Calculated properties

PbGe (space group F-43m, No. 216) by DFT-PBE → unit cell volume (Z = 4) 265.3 Å³
YPtGe3 (space group I4mm, No. 107) by r2SCAN-L → unit cell volume 197.7 Å³, number of atoms in the cell 10
SnC2Si2 (space group Cm) by DFT-PBEsol → unit cell volume 283.1 Å³, number of atoms in the cell 20, volume per atom 14.15 Å³
GeS2 (space group P21/c, No. 14) by rVV10 → unit cell volume (Z = 4) 294.2 Å³
LaPt4Ga6 (space group P-6m2, No. 187) by SevenNet-0 (machine-learned potential) → unit cell volume 196.1 Å³, number of atoms in the cell 11
V2SiO5 (space group Fddd) by r2SCAN+U → unit cell volume 718.1 Å³, number of formula units Z 8
Cu2HfCl6 (space group R-3, No. 148) by HSE06+D3 → unit cell volume (hexagonal axes) 604.5 Å³, number of formula units Z 3, volume per atom 22.39 Å³
Y2Zr2O7 (space group P1) by DFT-r2SCAN → unit cell volume (Z = 1) 144.0 Å³
Zr5W (space group C2/m, No. 12) by r2SCAN+SOC → unit cell volume (12 atoms) 262.5 Å³
MgHf3B8 (space group P6/mmm, No. 191) by DFT-r2SCAN → unit cell volume (Z = 1) 117.7 Å³
FeAl2O4 (space group Fd-3m) by r2SCAN+D4 → unit cell volume 534.2 Å³, number of atoms in the cell 56, volume per atom 9.540 Å³
Ca8NiPt7F48 (space group R-3, No. 148) by DFT-r2SCAN → unit cell volume (hexagonal axes) 2759 Å³, number of formula units Z 3
Mo3Si5C8 (space group P3m1, No. 156) by MACE-MPA-0 (machine-learned potential) → unit cell volume 181.4 Å³, number of formula units Z 1
In8SeS5Cl6 (space group Cm, No. 8) by r2SCAN+rVV10 → unit cell volume (Z = 2) 1085 Å³
LiAgSe (space group Cmme, No. 67) by DFT-PBEsol → unit cell volume 253.1 Å³, number of atoms in the cell 12
Ti2SiGe (space group C2/m) by DFT-PBE → unit cell volume (8 atoms) 124.0 Å³
PbGe5Si2 (space group P3m1) by GFN1-xTB (tight binding) → unit cell volume 204.5 Å³, number of atoms in the cell 8
Ta5ZrCN2 (space group P3m1, No. 156) by DFT-PBEsol → unit cell volume (Z = 1) 123.5 Å³, volume per atom 13.72 Å³
Ag4NiPd3F12 (space group R3, No. 146) by r2SCAN+U → unit cell volume (hexagonal axes) 822.6 Å³, number of atoms in the cell 60
ScRhV2O8 (space group C2/m, No. 12) by r2SCAN+U → unit cell volume (Z = 2) 298.1 Å³, volume per atom 12.42 Å³
V3Cr4 (space group R-3, No. 148) by DFT-PBEsol → unit cell volume (hexagonal axes) 494.8 Å³, number of atoms in the cell 42
Ac6MoO12 (space group R-3, No. 148) by DFT-r2SCAN → unit cell volume (hexagonal axes) 1003 Å³, number of formula units Z 3, volume per atom 17.59 Å³
La4Ir2Au (space group R-3m, No. 166) by r2SCAN+rVV10 → unit cell volume (hexagonal axes, Z = 3) 635.7 Å³
ordered Sn0.25Ge0.75 (space group I-42d, No. 122) by r2SCAN+rVV10+SOC → unit cell volume 405.6 Å³, number of atoms in the cell 16
MnNi2Al (space group Fm-3m, No. 225) by vdW-DF2 → unit cell volume (16 atoms) 204.5 Å³
MoMnGaC (space group P-3m1, No. 164) by DFT-r2SCAN → unit cell volume 98.06 Å³, number of atoms in the cell 8
MoIr2Ga (space group P4/mmm, No. 123) by DFT-r2SCAN → unit cell volume 57.10 Å³, number of atoms in the cell 4, volume per atom 14.27 Å³
LaAuAlSi2 (space group I4mm) by r2SCAN+D3(BJ)-ATM → unit cell volume 196.4 Å³, number of atoms in the cell 10, volume per atom 19.64 Å³
ScInGa2N4 (space group P4/mmm, No. 123) by DFT-r2SCAN → unit cell volume (8 atoms) 87.48 Å³
La2CoNiO5 (space group P-1) by DFT-HSE06 → unit cell volume 231.6 Å³, number of formula units Z 2
BiVSe4 (space group C2/m) by rev-vdW-DF2 → unit cell volume (12 atoms) 289.2 Å³
TiRh5Ni2 (space group I4/mmm, No. 139) by DFT-r2SCAN → unit cell volume (Z = 2) 210.2 Å³